r²SCAN gives Mg2CdS3(010) (Cmc2_1, no. 36) a surface energy γ of 0.6 J/m2.

r²SCAN gives Al2IrO6(10-11) (P321, no. 150) a surface energy γ of 1.3 J/m2.

AM05 gives HfRhNiZn(100) (I-4m2, no. 119) (4.0 Å thick film) (remark: doubtful: it includes the strain energy of another functional's geometry) a surface energy γ of 2.3 J/m2.

r²SCAN gives Mg2Pd2Ga(112) (Immm, no. 71) a surface energy γ of 1.1 J/m2.

r2SCAN+rVV10 predicts that SeO2(100) (P4_12_12, no. 92) (remark: perhaps lowered by a distortion) has a surface energy γ of 0.2 J/m2.

r2SCAN+U+rVV10 predicts that CuSiO3(410) (P4/mbm, no. 127) (remark: may be polar) has a surface energy γ of 0.3 J/m2.

GGA-PBEsol predicts that the (110) surface of Ru2CoCuAl4 (P4mm) (10.5 Å film) has a surface energy γ of 2.1 J/m2.

r²SCAN predicts that the (111) surface of Mg3MnNi2 (Fd-3m) (ending in half a plane of Mn over 3 Mg) has a surface energy γ of 1.2 J/m2.

r²SCAN predicts that CsNa2VS4(101) (I-42m, no. 121) has a surface energy γ of 0.2 J/m2.

r²SCAN predicts that the (113) surface of MgCdSe2 (P-4m2) has a surface energy γ of 0.6 J/m2.

r²SCAN predicts that Ni8Ge(301) (I4/mmm, no. 139) (top layer Ni8Ge, then Ni8Ge) has a surface energy γ of 1.9 J/m2.

r²SCAN predicts that the (110) surface of TiFeRhGa (F-43m) (ending in TiFeRhGa over TiFeRhGa) has a surface energy γ of 2.1 J/m2.

r²SCAN predicts that the (40-1) surface of Cu6AgAu5 (C2/m) has a surface energy γ of 1.1 J/m2.

PET-OMat-S (machine-learned potential) predicts that the (10-10) surface of UPdSn (P63/mmc) (12.8 Å film) has a surface energy γ of 1.0 J/m2.

r²SCAN predicts that La5V3O7Se6(001) (Pmmn, no. 59) (top layer Se, then 2 La) has a surface energy γ of 0.6 J/m2.

r²SCAN gives the (31-1) surface of ZrMo2N4 (Cc) (remark: may be polar) a surface energy γ of 2.6 J/m2.